At the r2SCAN meta-GGA level, Pt4Pd4Rh (space group I4/mmm) shows an ωp of 6.25 eV, an rms band velocity at the Fermi level of 4.33 ×10⁵ m/s, a product of electrical resistivity ρ and carrier mean free path λ of 6.55 ×10⁻¹⁶ Ω m², an ωp,min of 6.14 eV, a largest principal value of ωp of 6.46 eV and a ρλ along the most favorable axis of 6.04 ×10⁻¹⁶ Ω m².

At the r2SCAN meta-GGA level, Ba3RhGa3 (space group C2/m) shows an ωp of 2.53 eV, an rms band velocity at the Fermi level of 3.43 ×10⁵ m/s, a product of electrical resistivity ρ and carrier mean free path λ of 28.1 ×10⁻¹⁶ Ω m², an ωp,min of 1.33 eV, a largest principal value of ωp of 3.72 eV and a ρλ along the most favorable axis of 13.4 ×10⁻¹⁶ Ω m².

According to r2SCAN meta-GGA, Ni6FeAs (space group P4/mmm) has an ωp of 4.25 eV, an rms band velocity at the Fermi level of 3.09 ×10⁵ m/s, a product of electrical resistivity ρ and carrier mean free path λ of 11.4 ×10⁻¹⁶ Ω m², an ωp,min of 3.90 eV, a largest principal value of ωp of 4.41 eV and a ρλ along the most favorable axis of 10.8 ×10⁻¹⁶ Ω m².

At the r2SCAN meta-GGA level, Sc2MgPt9 (space group P4/mmm) shows an ωp of 4.86 eV, an rms band velocity at the Fermi level of 4.21 ×10⁵ m/s, a product of electrical resistivity ρ and carrier mean free path λ of 9.78 ×10⁻¹⁶ Ω m², an ωp,min of 4.20 eV, a largest principal value of ωp of 5.16 eV and a ρλ along the most favorable axis of 8.70 ×10⁻¹⁶ Ω m².

At the r2SCAN meta-GGA level, Ba2Ni3CuSi2 (space group P3m1) shows an ωp of 4.83 eV, an rms band velocity at the Fermi level of 5.45 ×10⁵ m/s, a product of electrical resistivity ρ and carrier mean free path λ of 12.9 ×10⁻¹⁶ Ω m², an ωp,min of 1.29 eV, a largest principal value of ωp of 5.84 eV and a ρλ along the most favorable axis of 8.96 ×10⁻¹⁶ Ω m².

At the r2SCAN meta-GGA level, Sc4AlC2Bi (space group P-6m2) shows an ωp of 4.22 eV, an rms band velocity at the Fermi level of 5.93 ×10⁵ m/s, a product of electrical resistivity ρ and carrier mean free path λ of 21.1 ×10⁻¹⁶ Ω m², an ωp,min of 0.55 eV, a largest principal value of ωp of 5.15 eV and a ρλ along the most favorable axis of 14.3 ×10⁻¹⁶ Ω m².

According to r2SCAN meta-GGA, In5PdCe (space group P4/mmm) has an ωp of 4.23 eV, an rms band velocity at the Fermi level of 5.60 ×10⁵ m/s, a product of electrical resistivity ρ and carrier mean free path λ of 16.5 ×10⁻¹⁶ Ω m², an ωp,min of 3.34 eV, a largest principal value of ωp of 4.61 eV and a ρλ along the most favorable axis of 14.4 ×10⁻¹⁶ Ω m².

At the r2SCAN meta-GGA level, MnAgS2 (space group Cm) shows an ωp of 2.10 eV, an rms band velocity at the Fermi level of 3.57 ×10⁵ m/s, a product of electrical resistivity ρ and carrier mean free path λ of 42.3 ×10⁻¹⁶ Ω m², an ωp,min of 1.50 eV, a largest principal value of ωp of 2.55 eV and a ρλ along the most favorable axis of 30.1 ×10⁻¹⁶ Ω m².